Calculated properties

| crystal | space group | method | result |
|---|---|---|---|
| Te2O3F2 | P-1 | r2SCAN+rVV10 | layer electron affinity 3.54 eV; layer thickness between outermost nuclei 6.04 Å; layer spacing in the crystal 6.29 Å; shortest contact between layers 2.76 Å |
| ZnSb2F8 | C2/m | r2SCAN+rVV10 | layer electron affinity 1.58 eV; layer thickness between outermost nuclei 3.01 Å; layer spacing in the crystal 4.87 Å; shortest contact between layers 2.81 Å |
| UZr2S6 | P-31m | r2SCAN+rVV10 | layer electron affinity 5.14 eV; layer thickness between outermost nuclei 2.84 Å; layer strain when freed 0.0 %; layer spacing in the crystal 5.83 Å; shortest contact between layers 3.61 Å |
| RuTe2 | C2/m | r2SCAN+rVV10 | layer electron affinity 4.16 eV; layer thickness between outermost nuclei 3.61 Å; layer spacing in the crystal 6.37 Å; shortest contact between layers 3.70 Å |
| NbTe2 | P6_3/mmc | r2SCAN+rVV10 | layer electron affinity 5.10 eV; layer net moment 1 μB per formula unit; layer thickness between outermost nuclei 3.66 Å; layer strain when freed 0.0 %; layer spacing in the crystal 7.04 Å; shortest contact between layers 4.01 Å |
| IrBrF2 | C2/m | r2SCAN+rVV10 | layer electron affinity 4.29 eV; layer thickness between outermost nuclei 2.67 Å; layer spacing in the crystal 4.90 Å; shortest contact between layers 3.11 Å |
| Ge2As2Te5 | P-3m1 | r2SCAN+rVV10 | layer electron affinity 4.29 eV; layer thickness between outermost nuclei 13.78 Å; layer strain when freed -0.4 %; layer spacing in the crystal 16.74 Å; shortest contact between layers 3.84 Å |
| TaSeBr | C2/m | r2SCAN+rVV10 | layer electron affinity 5.16 eV; layer thickness between outermost nuclei 3.82 Å; layer spacing in the crystal 6.63 Å; shortest contact between layers 3.72 Å |
| InTe2 | C2/m | r2SCAN+rVV10 | layer electron affinity 5.07 eV; layer thickness between outermost nuclei 8.86 Å; layer spacing in the crystal 11.83 Å; shortest contact between layers 3.89 Å |
| Co3Ta4Se12 | P-1 | r2SCAN+rVV10 | layer electron affinity 5.24 eV; layer net moment 1 μB per formula unit; layer thickness between outermost nuclei 5.22 Å; layer spacing in the crystal 6.57 Å; shortest contact between layers 3.53 Å |